Computed values

Q: What does r2SCAN give for Hf(CN2)2 (space group Pbcn, no. 60)?
A: The unit cell volume (28 atoms) is 451.9 Å³.

Q: What does r²SCAN+rVV10 give for La4Sb2PTe (space group P2/m, no. 10)?
A: The unit cell volume is 261.0 Å³ and the number of atoms in the cell is 8.

Q: What does PBEsol give for 1T-RhTe2 (space group P-3m1, no. 164)?
A: The unit cell volume (Z = 1) is 70.08 Å³.

Task: estimate the r²SCAN-L result for HgSb4S8 (space group C2/c, no. 15).
Answer: unit cell volume (Z = 8) 2689 Å³

Task: estimate the r2SCAN result for K2Ag4In3 (space group C2/m, no. 12).
Answer: unit cell volume (18 atoms) 528.3 Å³

Task: estimate the MACE-MPA-0+D3(BJ) (machine-learned potential) result for Pt3SSe5 (space group P31m, no. 157) (remark: doubtful: it relaxed to a cell whose proportions differ from the given one's by over 8%).
Answer: unit cell volume 178.8 Å³, number of formula units Z 1 and volume per atom 19.87 Å³

Q: What does r²SCAN+rVV10 give for YCuOSe (space group R-3m, no. 166)?
A: The unit cell volume (hexagonal axes, Z = 6) is 396.0 Å³ and the volume per atom is 16.50 Å³.

Q: What does PBEsol give for CuCr2IO6 (space group R3, no. 146)?
A: The unit cell volume (hexagonal axes, Z = 3) is 316.4 Å³ and the volume per atom is 10.55 Å³.

Q: What does r2SCAN give for BaGaN (space group C2/m, no. 12)?
A: The unit cell volume (Z = 4) is 283.0 Å³.

Q: What does r²SCAN+rVV10 give for ZnSnP2 (space group R-3m, no. 166)?
A: The unit cell volume (hexagonal axes) is 549.6 Å³ and the number of atoms in the cell is 24.

Task: estimate the r2SCAN result for Sc2Co3Al (space group R-3m, no. 166).
Answer: unit cell volume (hexagonal axes) 263.7 Å³ and number of formula units Z 3

Task: estimate the r²SCAN+U result for double perovskite Bi2NiMnO6 (space group P21/c, no. 14).
Answer: unit cell volume (20 atoms) 232.0 Å³